Computed values

With DFT-r2SCAN, we obtain for Fe2CoPd in P4/mmm (remark: another spin order may be lower) a net moment of 8.26 μB/formula unit.
Calculations on Sc2ZrNbN4 in P4/mmm with DFT-r2SCAN yield a net moment of 0.00 μB/formula unit.
With DFT-PBEsol, we obtain for MnO8PtS2 in C2/m (remark: doubtful; another spin order may be lower) a net moment of 7.00 μB/formula unit.
Calculations on InNiPtRu in F-43m with DFT-r2SCAN (remark: another spin order may be lower) yield a net moment of 2.27 μB/formula unit.
Calculations on C4Cr3Cu3Ga4SiV9 in R3 with DFT-r2SCAN yield a net moment of 0.00 μB/formula unit.
With DFT-PBEsol, we obtain for FeIr3 in Pm-3m (remark: not the ground state) a net moment of 3.07 μB/formula unit.
With MVS, we obtain for CFe4Ga4 in I4/mmm (remark: another spin order may be lower) a net moment of 6.11 μB/formula unit.
Calculations on C2H10CrN2O4 in P212121 with r²SCAN+U+rVV10 yield a net moment of 0.00 μB/formula unit.